- IIrTe (No. 11): r²SCAN+rVV10 unit-cell volume 167.4 Å³, number of formula units Z 2
- Cs2LiGe3As (P213): HSE06 unit-cell volume 890.7 Å³, number of atoms in the cell 28
- Al$_3$As$_3$B$_5$Sb$_5$ (No. 156): PET-OMAD-S (machine-learned potential) unit cell volume 315.0 Å³, number of atoms in the cell 16
- BaPb2Te3 (P-3m1): AM05 volume of the unit cell (6 atoms) 222.5 Å³, volume per atom 37.08 Å³
- In$_2$NP (No. 156): PET-OMat-S (machine-learned potential) volume of the unit cell 84.12 Å³, number of atoms in the cell 4, volume per atom 21.03 Å³
- EuNaS$_2$ (No. 166): r²SCAN+rVV10 unit cell volume (hexagonal axes, 12 atoms) 280.4 Å³
- NiSi$_2$ (No. 140): MACE-MPA-0 (machine-learned potential) cell volume 151.7 Å³, number of formula units Z 4, volume per atom 12.64 Å³
- SnGe2Se3 (I4/mmm): PBE unit cell volume 294.1 Å³, number of formula units Z 2
- CdHgSe$_2$ (No. 156): PBEsol unit cell volume 114.6 Å³, number of formula units Z 1
- Ag2AuSn (P3m1): r2SCAN cell volume (4 atoms) 78.20 Å³
- CdHg3Te3Se (Cm): PBEsol unit cell volume 526.3 Å³, number of atoms in the cell 16
- KZrTe2 (R3m): r2SCAN cell volume V (hexagonal axes) 379.9 Å³, number of formula units Z 3, volume per atom 31.66 Å³
- CuO$_2$Zn (No. 122): PBEsol unit-cell volume 184.7 Å³, number of atoms in the cell 16, volume per atom 11.54 Å³
- Pb2V2O5(SeO3)2 (P-1): optB86b-vdW unit cell volume 477.0 Å³, number of atoms in the cell 34, volume per atom 14.03 Å³
- Cr$_4$Ga (No. 87): PBEsol unit-cell volume (10 atoms) 116.3 Å³
- wurtzite CdTe: PBEsol volume of the unit cell 135.5 Å³, number of formula units Z 2, volume per atom 33.87 Å³
- CuNa$_2$NbS$_4$ (No. 121): HSE06 cell volume V (16 atoms) 389.8 Å³
- O$_3$ScY (No. 194): r2SCAN cell volume V (Z = 2) 135.8 Å³
- RhRuTa$_2$ (No. 225): LDA unit-cell volume 244.9 Å³, number of formula units Z 4
- Al$_4$MgNi (No. 51): r2SCAN cell volume (Z = 2) 193.7 Å³
- AsB$_2$V$_2$ (No. 187): PBE cell volume V 52.65 Å³, number of formula units Z 1
- Ti2Ga (P63/mmc): LAK unit cell volume (6 atoms) 101.0 Å³
- AlN$_2$Y (No. 156): PET-MAD-S 1.6 (machine-learned potential) cell volume (4 atoms) 57.26 Å³
- PbCu2SnTe3 (Pnma): r²SCAN+rVV10 unit cell volume (28 atoms) 802.5 Å³, volume per atom 28.66 Å³
- Ti4AuIn3 (P4/mmm): PBEsol volume of the conventional unit cell (Z = 1) 143.2 Å³
- AlAsInP (No. 156): GFN1-xTB (tight binding) conventional cell volume (4 atoms) 94.35 Å³
- Hf$_3$N$_4$Sc$_2$ (No. 164): BEEF-vdW cell volume (Z = 1) 116.2 Å³, volume per atom 12.91 Å³
- Sc5Se7 (P-1): r²SCAN+rVV10 volume of the conventional unit cell (Z = 1) 276.5 Å³
- Ag$_2$Cu$_4$Pt (No. 44): PBEsol unit-cell volume (14 atoms) 188.7 Å³
- Hg2TaNbO6 (Ima2): r2SCAN conventional cell volume 608.0 Å³, number of formula units Z 4, volume per atom 15.20 Å³
- VZr$_3$ (No. 63): PBEsol volume of the conventional unit cell (Z = 4) 319.1 Å³
- Cd$_3$HgS$_4$ (No. 25): Stillinger-Weber (force field) cell volume (8 atoms) 199.3 Å³